Calculations on Sc12HfAl3 (P4/mmm) with r²SCAN yield an energy above the convex hull of 59 meV per atom, an energy of cohesion of 4.25 eV per atom, a DOS(E_F) of 0.75 per eV per atom, a γ_bare of 28.3 mJ/(mol K²), a D_calc of 3.69 g/cc and a formation energy with SOC of -0.164 eV per atom.
With r²SCAN, we obtain for Sc3PdGe3 (C2/m) an energy above the convex hull of 11 meV per atom, an energy of cohesion of 4.89 eV per atom, a DOS(E_F) of 0.41 per eV per atom, a γ_bare of 6.72 mJ/(mol K²) and a D_calc of 5.91 g/cc.
Calculations on LiSn3I8 (R-3m) with r2SCAN+rVV10 yield an energy above the convex hull of 21 meV per atom, an energy of cohesion of 2.59 eV per atom, a DOS(E_F) of 0.74 per eV per atom, a γ_bare of 21.1 mJ/(mol K²), a D_calc of 5.06 g/cc and a formation energy with SOC of -0.603 eV per atom.
Calculations on Ba3PtIn3 (C2/m) with r²SCAN yield an energy above the convex hull of 56 meV per atom, an energy of cohesion of 3.36 eV per atom, a DOS(E_F) of 0.75 per eV per atom, a γ_bare of 12.39 mJ/(mol K²), a D_calc of 6.44 g/cc and a formation energy with SOC of -0.640 eV per atom.
With r²SCAN, we obtain for MgZrSn (Pnma) an energy above the convex hull of 67 meV per atom, an energy of cohesion of 3.93 eV per atom, a DOS(E_F) of 0.38 per eV per atom, a γ_bare of 2.70 mJ/(mol K²), a D_calc of 5.88 g/cc and a formation energy with SOC of -0.377 eV per atom.
Calculations on ordered Hf0.5Zr0.5As0.5P0.5 (P63mc) with r²SCAN yield an energy above the convex hull of 0.0 meV per atom, an energy of cohesion of 6.01 eV per atom, a DOS(E_F) of 0.25 per eV per atom, a γ_bare of 1.18 mJ/(mol K²), a D_calc of 8.17 g/cc and a formation energy with SOC of -1.429 eV per atom.
Calculations on CrFe14Ga (Cmmm) with r²SCAN yield an energy above the convex hull of 29 meV per atom, an energy of cohesion of 4.48 eV per atom, a DOS(E_F) of 0.56 per eV per atom, a γ_bare of 21.3 mJ/(mol K²) and a D_calc of 7.86 g/cc.
Calculations on Pa2NiSi3 (Pmm2) with r²SCAN yield an energy above the convex hull of 14 meV per atom, an energy of cohesion of 5.90 eV per atom, a DOS(E_F) of 1.05 per eV per atom, a γ_bare of 14.88 mJ/(mol K²), a D_calc of 9.26 g/cc and a formation energy with SOC of -0.697 eV per atom.
Calculations on EuMgSi (Pnma) with r²SCAN yield an energy above the convex hull of 0.0 meV per atom, an energy of cohesion of 3.37 eV per atom, a DOS(E_F) of 0.43 per eV per atom, a γ_bare of 3.06 mJ/(mol K²) and a D_calc of 4.76 g/cc.
With r²SCAN, we obtain for VFe14Ir (Cmmm) an energy above the convex hull of 0.0 meV per atom, an energy of cohesion of 4.91 eV per atom, a DOS(E_F) of 0.52 per eV per atom, a γ_bare of 19.7 mJ/(mol K²), a D_calc of 8.83 g/cc and a formation energy with SOC of -0.089 eV per atom.
Calculations on CaPdCuP2 (I-4m2) with r²SCAN yield an energy above the convex hull of 5 meV per atom, an energy of cohesion of 4.17 eV per atom, a DOS(E_F) of 0.20 per eV per atom, a γ_bare of 2.40 mJ/(mol K²) and a D_calc of 5.63 g/cc.
Calculations on ordered ScIn0.75Ga0.25 (P4/mmm) with r²SCAN yield an energy above the convex hull of 16 meV per atom, an energy of cohesion of 3.84 eV per atom, a DOS(E_F) of 0.55 per eV per atom, a γ_bare of 2.60 mJ/(mol K²) and a D_calc of 5.77 g/cc.
With r²SCAN, we obtain for Ni3Te2Se4 (C2/m) an energy above the convex hull of 24 meV per atom, an energy of cohesion of 3.45 eV per atom, a DOS(E_F) of 0.35 per eV per atom, a γ_bare of 7.29 mJ/(mol K²), a D_calc of 7.03 g/cc and a formation energy with SOC of -0.265 eV per atom.
Calculations on SrPt2In7 (I4/mmm) with r²SCAN yield an energy above the convex hull of 102 meV per atom, an energy of cohesion of 3.45 eV per atom, a DOS(E_F) of 0.48 per eV per atom, a γ_bare of 11.3 mJ/(mol K²), a D_calc of 8.65 g/cc and a formation energy with SOC of -0.446 eV per atom.
Calculations on TaGa2Al (I-4m2) with r²SCAN yield an energy above the convex hull of 0.0 meV per atom, an energy of cohesion of 4.60 eV per atom, a DOS(E_F) of 0.14 per eV per atom, a γ_bare of 1.28 mJ/(mol K²), a D_calc of 9.28 g/cc and a formation energy with SOC of -0.288 eV per atom.
With r²SCAN, we obtain for HfPtAuZn (F-43m) an energy above the convex hull of 87 meV per atom, an energy of cohesion of 4.91 eV per atom, a DOS(E_F) of 0.44 per eV per atom, a γ_bare of 4.12 mJ/(mol K²), a D_calc of 15.63 g/cc and a formation energy with SOC of -0.677 eV per atom.
Calculations on Ca4LaTe5 (I4/mmm) with r2SCAN+rVV10 yield an energy above the convex hull of 18 meV per atom, an energy of cohesion of 4.45 eV per atom, a DOS(E_F) of 0.19 per eV per atom, a γ_bare of 4.5 mJ/(mol K²), a D_calc of 4.81 g/cc and a formation energy with SOC of -1.883 eV per atom.
Calculations on TiGaAl2 (P4/mmm) with r²SCAN yield an energy above the convex hull of 48 meV per atom, an energy of cohesion of 4.07 eV per atom, a DOS(E_F) of 0.56 per eV per atom, a γ_bare of 5.32 mJ/(mol K²) and a D_calc of 4.66 g/cc.
Calculations on Sr2CaPd7Pt2 (R-3m) with r²SCAN yield an energy above the convex hull of 95 meV per atom, an energy of cohesion of 4.35 eV per atom, a DOS(E_F) of 0.81 per eV per atom, a γ_bare of 22.8 mJ/(mol K²), a D_calc of 9.80 g/cc and a formation energy with SOC of -0.530 eV per atom.
Calculations on Sc8C3OS3 (R-3m) with r²SCAN yield an energy above the convex hull of 27 meV per atom, an energy of cohesion of 6.12 eV per atom, a DOS(E_F) of 0.35 per eV per atom, a γ_bare of 12.4 mJ/(mol K²) and a D_calc of 3.62 g/cc.
Calculations on PdZn7 (Fm-3m) with r²SCAN yield an energy above the convex hull of 45 meV per atom, an energy of cohesion of 1.97 eV per atom, a DOS(E_F) of 0.20 per eV per atom, a γ_bare of 3.84 mJ/(mol K²) and a D_calc of 8.42 g/cc.
With r²SCAN, we obtain for ordered ScAs0.2P0.8 (I4/m) an energy above the convex hull of 4 meV per atom, an energy of cohesion of 5.32 eV per atom, a DOS(E_F) of 0.10 per eV per atom, a γ_bare of 0.48 mJ/(mol K²) and a D_calc of 3.67 g/cc.
Calculations on La2MnCo2 (Immm) with r²SCAN yield an energy above the convex hull of 185 meV per atom, an energy of cohesion of 4.04 eV per atom, a DOS(E_F) of 0.80 per eV per atom, a γ_bare of 9.45 mJ/(mol K²) and a D_calc of 7.25 g/cc.
Calculations on HfCrC (P-62m) with r²SCAN yield an energy above the convex hull of 506 meV per atom, an energy of cohesion of 6.04 eV per atom, a DOS(E_F) of 0.27 per eV per atom, a γ_bare of 1.92 mJ/(mol K²), a D_calc of 11.46 g/cc and a formation energy with SOC of -0.220 eV per atom.
Calculations on ScZr4N5 (I4/m) with r²SCAN yield an energy above the convex hull of 5 meV per atom, an energy of cohesion of 7.08 eV per atom, a DOS(E_F) of 0.29 per eV per atom, a γ_bare of 6.8 mJ/(mol K²) and a D_calc of 6.69 g/cc.
With r2SCAN+rVV10, we obtain for BiRhS2 (P3m1) an energy above the convex hull of 83 meV per atom, an energy of cohesion of 4.09 eV per atom, a DOS(E_F) of 0.17 per eV per atom, a γ_bare of 1.56 mJ/(mol K²), a D_calc of 7.47 g/cc and a formation energy with SOC of -0.449 eV per atom.
Calculations on Sc2Mn3Ru (P63/mmc) with r²SCAN yield an energy above the convex hull of 3 meV per atom, an energy of cohesion of 4.28 eV per atom, a DOS(E_F) of 0.61 per eV per atom, a γ_bare of 8.64 mJ/(mol K²) and a D_calc of 6.05 g/cc.
Calculations on Sr2InGa7 (P-4m2) with r²SCAN yield an energy above the convex hull of 12 meV per atom, an energy of cohesion of 3.04 eV per atom, a DOS(E_F) of 0.23 per eV per atom, a γ_bare of 5.4 mJ/(mol K²) and a D_calc of 5.90 g/cc.
Calculations on VPtGe (P21/m) with r²SCAN yield an energy above the convex hull of 67 meV per atom, an energy of cohesion of 5.22 eV per atom, a DOS(E_F) of 0.38 per eV per atom, a γ_bare of 2.70 mJ/(mol K²), a D_calc of 11.94 g/cc and a formation energy with SOC of -0.458 eV per atom.
Calculations on Ti3Cu4Al2 (P-3m1) with r²SCAN yield an energy above the convex hull of 27 meV per atom, an energy of cohesion of 4.38 eV per atom, a DOS(E_F) of 0.32 per eV per atom, a γ_bare of 6.84 mJ/(mol K²) and a D_calc of 5.99 g/cc.
With r2SCAN+rVV10, we obtain for Sn5TeSe5 (C2/m) an energy above the convex hull of 82 meV per atom, an energy of cohesion of 3.38 eV per atom, a DOS(E_F) of 0.42 per eV per atom, a γ_bare of 10.9 mJ/(mol K²), a D_calc of 5.99 g/cc and a formation energy with SOC of -0.345 eV per atom.
With r²SCAN, we obtain for Sc4Pt2CuZn (R-3m) an energy above the convex hull of 2 meV per atom, an energy of cohesion of 4.97 eV per atom, a DOS(E_F) of 0.55 per eV per atom, a γ_bare of 10.40 mJ/(mol K²), a D_calc of 8.23 g/cc and a formation energy with SOC of -0.861 eV per atom.